Calculated properties

ordered YGa$_{4.5}$Al$_{0.5}$ (P4/mmm); r2SCAN; lightness (L*): 91; redness (a*): 0.00; b* (CIELAB color): 0.00; CIELAB chroma: 0.00
Pt7Ga2Sn (I4/mmm); r2SCAN; unscreened plasma energy of the conduction electrons: 3.47 eV; minimum unscreened ħω_p over polarizations: 2.83 eV; lowest volume plasmon energy E$_{p}$: 21.33 eV; −ε$_{1}$/ε$_{2}$ at 633 nm: 0.18; total solar absorptance of an opaque surface: 37 %; visible transmittance T$_{vis}$ at a film thickness of 10 nm: 18 %
Al$_{2}$BAs$_{3}$(010) slab (Imm2), film thickness 11.4 Å; HISS+SOC; calculated E$_{g}$: 1.5 eV
6R-PbI$_{2}$; r2SCAN + SOC; undoped electrical conductivity over relaxation time along the a axis at 900 K: 0.00014 ×10¹⁸ per Ω m s; σ$_{c}$/τ (undoped, 900 K): 3.9e-05 ×10¹⁸ per Ω m s
Li$_{2}$MnNpCl$_{8}$ (P2/m); r2SCAN+U; magnitude of C$_{Q}$(Mn): 39.8 MHz; highest Mn NQR frequency: 11.9 MHz
K3La3USe8 (R-3m); r2SCAN+rVV10; magnitude of C$_{Q}$(La): 28.0 MHz; highest La NQR frequency: 5.96 MHz
La$_{6}$Ir$_{4}$Pd (I$\bar{4}$2m); r2SCAN; La–Pd nearest-neighbor distance: 2.93 Å; Ir–Pd nearest-neighbor distance: 2.98 Å; La–Ir nearest-neighbor distance: 2.99 Å
Eu$_{3}$Ta$_{2}$O$_{8}$ (I4$_{1}$/a); r2SCAN; volume: 14 Å3/atom
Na$_{7}$Ta(SO$_{4}$)$_{6}$ (R$\bar{3}$); r2SCAN; convex hull distance ΔE$_{hull}$: 0.0 meV/atom; cohesive energy per atom: 4.60 eV/atom; crystallographic density D$_{x}$: 3.07 g/cm³; formation energy with SOC: -1.935 eV/atom
Mg$_{2}$Pt$_{2}$Al (Immm); r2SCAN; (ρλ)_max (worst transport axis): 20.8 ×10⁻¹⁶ Ω m²
ZnAlON (Pca2$_{1}$); r2SCAN+rVV10; G: 81 GPa; modulus of elasticity in tension: 211 GPa
Mg5Pd6Si (Cmmm); r2SCAN; 450 nm reflectance: 38 %; 550 nm reflectance: 57 %; 633 nm reflectance: 70 %; 650 nm reflectance: 72 %
anorpiment (As2S3) (P-1), S on As's site, site 2i at 0.19 0.83 0.16, in the growth that favours it most; r2SCAN+rVV10 with HSE06 band edges; formation energy with the Fermi level at midgap: 1.14 eV
ZrSe3 (P21/m), (100) surface, ending in Se over Se and Zr, from the bulk band edges; HSE06; valence band maximum below the vacuum level: 5.4 eV
Mg$_{7}$Zr (P$\bar{6}$m2); r2SCAN; hyperbolic spectral bandwidth Δ(ħω): 0.00 eV; average interband dielectric loss factor ε″ over the 800–2500 nm band: 48
Yb$_{5}$Fe$_{4}$Al$_{17}$Si$_{6}$ (P4/mmm); r2SCAN (remark: metallic, and in good metals electrons carry most of the heat); bulk modulus divided by modulus of rigidity: 1.32; longitudinal sound velocity: 5.78 km/s; shear sound velocity: 3.55 km/s; Debye velocity: 3.92 km/s; Θ$_{D}$: 461 K; κ$_{ph}$,min: 1.1 W/m·K
Zr3GaCN (P-3m1); r2SCAN; bulk modulus K: 166 GPa
VNiPd (C2/m); r2SCAN (remark: metallic, and in good metals electrons carry most of the heat); bulk modulus divided by modulus of rigidity: 2.84; longitudinal sound velocity: 5.58 km/s; shear sound velocity: 2.73 km/s; Debye velocity: 3.07 km/s; Θ$_{D}$: 391 K; κ$_{ph}$,min: 1.1 W/m·K
Cu4Ge2SeSTe4 (Cm); PET-OMAD-S (machine-learned potential); volume: 24 Å3/atom
Ba$_{3}$SrIn$_{4}$N$_{4}$ (I4mm); SG4; DOS near E$_{F}$ (about ±0.4 eV): 0.234 states/eV per atom; ΔH$_{mix}$ relative to SrInN (P4/nmm) and BaInN (P4/nmm): 11.19 meV/atom
Zn(NO3)2 (Pa-3); r2SCAN; splitting of the top two valence bands: 0.00 eV
Ni$_{2}$PtSi (Fmmm); r2SCAN; (ρλ)_max (worst transport axis): 49.5 ×10⁻¹⁶ Ω m²
Tl2PuI4Br2 (C2/m); r2SCAN+rVV10; Pu magnetic moment: 4.13 μB; I magnetic moment: -0.06 μB; Br magnetic moment: -0.06 μB
Cs$_{2}$PdRh$_{2}$S$_{4}$ (Fmmm); r2SCAN+rVV10; effective mass of electrons: 2.10 m_0